{"compound": "Al2BiLuO6", "space_group": "P4/mmm", "method": "GGA-PBEsol", "volume of the unit cell [Å³]": 101.8, "number of atoms in the cell": 10}
{"compound": "Y3CBi", "space_group": "Cmmm", "method": "r²SCAN", "volume of the unit cell (Z = 4) [Å³]": 486.4}
{"compound": "roquesite (copper indium sulfide)", "method": "BEEF-vdW", "volume of the unit cell (Z = 4) [Å³]": 356.9}
{"compound": "GaInCu2Se4", "space_group": "I-42m", "method": "LDA", "volume of the unit cell (16 atoms) [Å³]": 357.2}
{"compound": "Ti3TaP2", "space_group": "I4mm", "method": "MS-PBEl", "volume of the unit cell (Z = 2) [Å³]": 177.8}
{"compound": "Ga4N3As", "space_group": "Pmm2", "method": "LDA", "volume of the unit cell (8 atoms) [Å³]": 106.2}
{"compound": "Pt6Mg2B", "space_group": "Fm-3m", "method": "r²SCAN", "volume of the unit cell [Å³]": 527.4, "number of formula units Z": 4}
{"compound": "In8Sb5As3", "space_group": "Pm", "method": "LDA", "volume of the unit cell [Å³]": 501.3, "number of atoms in the cell": 16}
{"compound": "W3Ta2Ti", "space_group": "P2/m", "method": "optB88-vdW", "volume of the unit cell (Z = 1) [Å³]": 100.5}
{"compound": "W3V2Si3C", "space_group": "P63/mcm", "method": "r²SCAN", "volume of the unit cell (18 atoms) [Å³]": 228.6}
{"compound": "VRu4HfN6", "space_group": "P3m1", "method": "PET-OMat-S (machine-learned potential)", "volume of the unit cell [Å³]": 122.5, "number of atoms in the cell": 12}
{"compound": "YCo2Al2", "space_group": "I4/mmm", "method": "mBEEF", "volume of the unit cell [Å³]": 156.7, "number of atoms in the cell": 10}